{"compound": "TaWMo2", "space_group": "Immm", "system": "(010)-oriented surface, 4.5 Å slab", "method": "PBEsol+DMFT", "linear specific heat coefficient γ [mJ/(mol K²)]": 10.960}
{"compound": "TaTiV2N4", "space_group": "Pmm2", "method": "PBEsol+DMFT", "linear specific heat coefficient γ [mJ/(mol K²)]": 15.344}
{"compound": "Ta4RhSi", "space_group": "I422", "method": "PBEsol+DMFT", "linear specific heat coefficient γ [mJ/(mol K²)]": 12.762}
{"compound": "HfNbN2", "space_group": "P63/mmc", "system": "on the lattice of HfZrN2", "method": "PBEsol+DMFT", "linear specific heat coefficient γ [mJ/(mol K²)]": 6.224}
{"compound": "FeCo10Ni", "space_group": "Pmm2", "method": "PBEsol+DMFT", "linear specific heat coefficient γ [mJ/(mol K²)]": 163.6}
{"compound": "NbW", "space_group": "P4/nmm", "method": "PBEsol+DMFT", "linear specific heat coefficient γ [mJ/(mol K²)]": 2.986}
{"compound": "LaCoP", "space_group": "I41md", "system": "ε_biax = -1.6% in the (001) plane", "method": "PBEsol+DMFT", "linear specific heat coefficient γ [mJ/(mol K²)]": 10.764}
{"compound": "LiCo2Si", "space_group": "Fm-3m", "method": "PBEsol+DMFT", "linear specific heat coefficient γ [mJ/(mol K²)]": 4.784}